DFT results

At the PET-OMat-S (machine-learned potential) level, Mg3CdHf4Pt6 (space group Pm) shows a unit cell volume of 266.2 Å³ and a number of atoms in the cell of 14.
According to r2SCAN-L, Sn2GeSi5 (space group P3m1) has a cell volume (8 atoms) of 191.1 Å³.
According to RPBE, ZrTiGe2 (space group Pmmn) has a unit cell volume of 146.9 Å³ and a number of atoms in the cell of 8.
At the DFT (r2SCAN) level, HoSb2O4Cl (space group P4/mmm) shows a volume of the conventional unit cell (Z = 1) of 124.9 Å³.
At the r2SCAN+rVV10 level, germanium monoxide (GeO) (space group Pmma) shows a cell volume (Z = 2) of 68.83 Å³ and a volume per atom of 17.21 Å³.
According to PBE+D3(BJ), wurtzite InSb (space group P63mc) has a unit cell volume of 141.5 Å³ and a number of atoms in the cell of 4.
At the MACE-MPA-0 (machine-learned potential) level, La2Si3 (space group Imm2) shows a conventional cell volume of 248.4 Å³, a number of formula units Z of 2 and a volume per atom of 24.84 Å³.
According to DFT-PBEsol, Mg3TaAu4 (space group P4/mmm) has a conventional cell volume of 137.0 Å³ and a number of formula units Z of 1.
According to DFT (r2SCAN), CsLiF2 (space group C2/c) has a cell volume V of 566.1 Å³ and a number of atoms in the cell of 32.
According to PET-OMat-S (machine-learned potential), Co3Ag2Cu (space group P3m1) has a unit cell volume of 161.6 Å³ and a number of formula units Z of 2.
At the DFT (r2SCAN) level, Zr2WN3 (space group Immm) shows a unit-cell volume (12 atoms) of 136.2 Å³.
At the DFT-PBEsol level, Ba3Cu6SiGe2 (space group C2/m) shows a volume of the unit cell (Z = 2) of 506.7 Å³.
At the r2SCAN+U level, Rb4NiO5 (space group P-1) shows a unit-cell volume (20 atoms) of 419.2 Å³.
According to DFT-PBEsol, Ti8NbVCo2 (space group I4/mmm) has a volume of the unit cell (Z = 2) of 356.8 Å³.
According to DFT (r2SCAN), SrPd2In2 (space group Pnma) has a unit cell volume of 466.8 Å³, a number of formula units Z of 4 and a volume per atom of 23.34 Å³.
According to DFT (r2SCAN), TaO (space group Pm-3m) has a unit cell volume (6 atoms) of 74.52 Å³.
At the DFT (r2SCAN) level, Fe3Zn (space group Fm-3m) shows a unit cell volume (Z = 4) of 194.4 Å³.
According to DFT (LDA), Sn2SiC (space group Cm) has a unit-cell volume of 331.8 Å³, a number of atoms in the cell of 16 and a volume per atom of 20.74 Å³.
At the DFT (r2SCAN) level, MgAg2Ga2 (space group I4/mmm) shows a unit cell volume of 186.7 Å³ and a number of formula units Z of 2.
According to PET-OMAD-S (machine-learned potential), Ag2HfS2Te (space group C2/m) has a unit cell volume (Z = 4) of 591.0 Å³.
At the MACE-MPA-0 (machine-learned potential) level, Hf5ZrSe3 (space group R3) shows a cell volume V (hexagonal axes) of 565.7 Å³ and a number of formula units Z of 3.
At the DFT-PBE level, Sr5Rh12Co2C10 (space group Fmmm) shows a unit cell volume (116 atoms) of 1525 Å³.
At the DFT-PBEsol level, BaSb3 (space group P21/c) shows a volume of the unit cell (Z = 4) of 555.7 Å³.
At the PBE+D3(BJ) level, BiNbTe4 (space group P-6m2) shows a cell volume of 167.0 Å³ and a number of atoms in the cell of 6.
According to hybrid DFT (HSE06), CaMg2CdTe3Se (space group Cmcm) has a unit cell volume of 861.8 Å³ and a number of formula units Z of 4.
According to DFT-PBEsol, NaSbN2 (space group R-3m) has a cell volume (hexagonal axes, 12 atoms) of 150.9 Å³.
According to DFT (r2SCAN), Y2Pt3PdGa2 (space group P3m1) has a cell volume V of 149.2 Å³, a number of atoms in the cell of 8 and a volume per atom of 18.65 Å³.
According to PBE+D3(BJ), Bi4Sb4Te11Se (space group Pm) has a cell volume (20 atoms) of 641.6 Å³.
At the DFT (r2SCAN) level, ThPtAu (space group P-6m2) shows a volume of the unit cell of 66.93 Å³ and a number of formula units Z of 1.
According to DFT (LDA), MgZnTe2 (space group P3m1) has a volume of the unit cell of 360.3 Å³ and a number of atoms in the cell of 12.
At the PET-OMAD-S+D3(BJ) (machine-learned potential) level, PbSnAs2 (space group R3m) shows a cell volume V (hexagonal axes) of 377.9 Å³ and a number of formula units Z of 3.
At the DFT (r2SCAN) level, Y3C5 (space group P4/mmm) shows a volume of the unit cell (8 atoms) of 119.7 Å³.